First-principles data

formula  symmetry  theory  result
rhombohedral NaPb2BiSe2S2  R-3m  r²SCAN+rVV10  conventional cell volume (hexagonal axes, Z = 3) 639.4 Å³; volume per atom 26.64 Å³
orthorhombic indium antimonide  Cmcm  HSE06  unit-cell volume 672.3 Å³; number of atoms in the cell 24
AuBe5-type ZrNi5  F-43m  r²SCAN0  cell volume V (Z = 4) 307.9 Å³
orthorhombic Al2AsSb  C222  r²SCAN  unit cell volume 623.6 Å³; number of atoms in the cell 24; volume per atom 25.98 Å³
Hg2BeTe3  Cmc21  r²SCAN+rVV10  volume of the unit cell (24 atoms) 715.9 Å³; volume per atom 29.83 Å³
tetragonal CrNi15Sn4  P4/mmm  r²SCAN  unit cell volume 244.4 Å³; number of atoms in the cell 20
orthorhombic SrCu3O4  Pmmm  rev-vdW-DF2  unit cell volume (8 atoms) 105.7 Å³
monoclinic Sc2WRuC3  Cm  r²SCAN  unit cell volume (14 atoms) 180.3 Å³; volume per atom 12.88 Å³